Simulation summary

Compound & Symmetry & System & Functional & Result & measured \\
\hline
cubic perovskite LiBaF3 & - & +2% uniaxial strain parallel to [001] & WC & average volume per atom 13 Å³/atom & - \\
Sb4S3Se3 & Pm & sheet, 1 layer & DFT (LDA) & cleavage energy E_cl 0.5 J/m^2 & - \\
Si3CGe2 & No. 156 & biaxially strained by -3% in the (0001) plane & GFN1-xTB (tight binding) & density of states within about 0.2 eV of the Fermi energy 0.142 states/eV per atom; strain energy 18.57 meV/atom; mean in-plane stress (negative in compression) -5.327 GPa & - \\
L12 ScAl3 & Pm-3m & at 8 GPa & DFT-PBEsol & calculated band gap E_g 0.0 eV & - \\
SnTe & No. 160 & - & DFT-r2SCAN & mass density 6.22 g cm⁻³; ΔE vs. competing phases -110 meV/atom; cohesive energy per atom 3.03 eV atom⁻¹ & SnTe (Fm-3m): density 6.445 g/cm³ (single crystal, 300 K), cohesive energy 2.94 eV per atom (heats of formation) \\
GaAlSb2 & R-3m & - & PET-OMAD-S (machine-learned potential) & softest optical mode frequency at q = 0 (negative if unstable) 68.98 cm-1 & - \\
Nb2InC MAX phase & - & - & phonons alone in PBEsol, at 300 K & electron λ_mfp(300 K) 7.6 nm & - \\
Cu4AsTe3 & Pmm2 & - & DFT-r2SCAN & net magnetization 0.0 μB/atom & - \\